Simulation summary

According to r2SCAN meta-GGA, Sc2GaGe [#38] has an interband ε2 at 3 eV of 12 and an interband ε2 at 5 eV of 12.
At the r2SCAN+rVV10 level, ordered Rb0.5Li0.5Te0.5S1.5 [#63] shows an E_hull of 55 meV atom⁻¹, a cohesive energy of the solid of 3.15 eV/atom, a volumetric mass density of 3.63 g/cm3 and an E_form (SOC) of -0.783 eV/atom.
At the r2SCAN+rVV10 level, AgGaGeSe4 [#82] (at 300 K) shows a lattice component of thermal conductivity (κl) of 2.1 W m-1 K-1, an isotopically pure κph of 2.1 W m-1 K-1, a phonon thermal conductivity κph in grains of size 100 nm of 1.3 W m-1 K-1, a lattice thermal diffusivity of 1.3 mm²/s, a ρc_v of 1.55 MJ/(m³ K) and an anharmonic phonon linewidth as a percentage of phonon frequency (weighted by heat capacity) of 2.1.
According to r2SCAN meta-GGA, BaCa2Ag3 [#123] has a barium 5d density of states at the Fermi energy per eV per barium atom of 1.13, a calcium 3d density of states at the Fermi energy per eV per calcium atom of 0.68 and a silver 4d density of states at the Fermi energy per eV per silver atom of 0.029.
According to HSE06 hybrid DFT, ordered NaInAs0.75P0.25 [#1] has an E_form of -0.42 eV/atom.
According to r2SCAN+SOC, electron carriers in LuBiO3 [#15] has a maximum PF/τ at 300 K with a Seebeck coefficient of at least 100 μV/K in magnitude of 3.7 ×10¹⁰ W/(m K² s) and a maximum PF/τ at 600 K with a Seebeck coefficient of at least 100 μV/K in magnitude of 15 ×10¹⁰ W/(m K² s).
According to BLYP, a Si substitutional on Al (Si_Al) (site 1 of 4) in Al7P6As [#44] (1 in 14) (remark: doubtful) has a M_tot per cell of 0.252 Bohr magnetons and a largest local magnetic moment (spin contribution) of 0.027 Bohr magnetons.
At the r2SCAN meta-GGA level, CeMn4Al8 [#139] shows a d(log moment)/d(log volume) of 1.40 and a bulk modulus B of 88.9 GPa.
At the r2SCAN meta-GGA level, Y3AlB(210) [#221] shows a surface formation energy of 1.18 J m⁻².
According to BLYP, K2AcSbS4 [#10] has an E_form of -1.36 eV/atom.
At the r2SCAN meta-GGA level, Br on N's site in amorphous Si2N2O (mean over sites) (remark: the same calculation in HSE06 failed its lab check in oxides; a learned potential made the glass) shows a (2+/+) charge transition level above the VBM of 0.82 eV, a (+/0) charge transition level above the VBM of 0.21 eV, a (0/-) charge transition level above the VBM of 2.88 eV and a (2+/0) charge transition level above the VBM of 0.51 eV.
At the HSE06+SOC level, holes in Ba3Y(BO3)3 [R-3] (remark: The holes are so heavy that they may hop rather than move in bands, which the calculation assumes) shows a Seebeck coefficient at 900 K and a carrier concentration of 1e+18 cm⁻³ of 816 uV/K, a Seebeck coefficient at 900 K and a carrier concentration of 1e+19 cm⁻³ of 618 uV/K, a Seebeck coefficient at 900 K and a carrier concentration of 1e+20 cm⁻³ of 419 uV/K and a Seebeck coefficient at 900 K and a carrier concentration of 1e+21 cm⁻³ of 218 uV/K.
At the r2SCAN meta-GGA level, SrNi2GeP [#107] shows an occupation n_3p per P atom of 4.0 and a DOS-weighted average of E − EF over occupied P 3p states of -4.17 eV.
At the r2SCAN+D4 level, C14H12O8S4 [P-1] shows an effective mass of electrons of 3.21 m₀.
According to r2SCAN+rVV10, claudetite II (As2O3) has a mean on-site force constant Φii of As of 377 N/m and a mean on-site force constant Φii of O of 234 N/m.
According to r2SCAN and r2SCAN+rVV10, Pd(AsF6)2 [P-1] has an ε∞ of 2.43, an ionic part of the relative permittivity of 1.75, a refractive index of 1.56, an optical anisotropy Δn of 0.136, a below-gap reflectance of 0.048 and an optical polarizability of 14.7 Å³ per formula unit.
According to r2SCAN+U shifted to the HSE06 gap, NaFe(SO4)F·2H2O [#11] has a n∞ of 1.56, an ε∞ of 2.42, a RI at 589 nm of 1.57, a Δn(λ → ∞) of 0.015, a 589 nm birefringence of 0.016 and an Abbe number (νd) of 70.
According to r2SCAN and HSE06, YbMoO4Cl [#2] has an ωLO,max of 1004 cm^-1.
At the r2SCAN+rVV10 level, K2ScGaBr6 [#148] shows an in-plane electron effective mass m*ab of 1.8 m₀ and an electron effective mass along the c axis of 2.1 m₀.
According to r2SCAN meta-GGA, Ra2AgO3 [#71] has a L* value of 47, a CIELAB a* of 2, a b* of 3 and a C* (CIELAB color) of 4.
At the r2SCAN+U and PBEsol+U level, NiGa2O4 [#91] (remark: signs depend on the cell's orientation) shows a piezoelectric stress constant (e14) of 0.00 C/m².
At the MS0 level, SrGeF(11-20) [#166] (8.1 Å film) (remark: doubtful: it includes the strain energy of another functional's geometry) shows a surface formation energy of 0.66 J m⁻².
At the r2SCAN+rVV10 with HSE06 band edges level, S on the Sb site (S_Sb) in InSbS3 [#62] shows a FWHM at 300 K of the luminescence from electron capture by a centre of charge 0 of 0.36 eV.
At the DFT-LDA level, RbO2(010) [#15] (4.5 Å film) shows a DOS near EF (about ±0.2 eV) of 1.660 states/eV per atom.
According to r2SCAN+rVV10, the W(110)/BaO(001) interface (remark: this method failed a lab check: a work of adhesion's change between two substrates) has a work of separation of 1.40 J m⁻², a metal–substrate work of adhesion Wa (not exceeding 2σ_metal) of 1.40 J m⁻² and an equilibrium contact angle of 130 °.
At the r2SCAN+rVV10 shifted to the HSE06 gap level, NaCu2VSe4 [#111] shows a calculated optical absorption onset relative to Eg of 0.62 eV, a direct absorption onset at α = 10 μm⁻¹ of 2.44 eV, an absorption coefficient at 589 nm from direct transitions of 0.025 per μm and an ideal solar conversion efficiency of a 0.5 micron thick PV cell without phonon-assisted absorption of 12.1 %.
At the r2SCAN+rVV10 level, ZrB2(11-20) [P6/mmm] on PbSb2O6(10-12) [P-31m] shows a shortest nearest-neighbor distance across the interface of 1.44 Å and an interface dipole of -0.87 eV.
At the r2SCAN meta-GGA level, the (111) surface of FeCo5 [Cmmm] shows a surface formation energy of 2.70 J m⁻².
At the r2SCAN meta-GGA level, TaW7 [#12] (+1.6% uniaxial strain along [100]) shows a maximum first-shell bond length around tungsten of 2.805 Å and a ⟨ε⊥⟩ of -0.475 %.
According to r2SCAN+U+rVV10, PbInTiBr6 [P1] has a net magnetization of 0.042 T.
At the r2SCAN+rVV10 level, YMnB [#129] shows an out-of-plane distance between a layer's outermost nuclei of 4.78 Å, a layer strain upon isolation from the bulk of -0.8 %, a stacking period per layer in the parent crystal of 7.94 Å and a shortest distance between atoms in adjacent layers of 3.96 Å.
At the r2SCAN meta-GGA level, the (100) surface of Tb2MgGe2 [P4/mbm] (ending in Ge over Tb) shows a workfunction of 3.85 eV.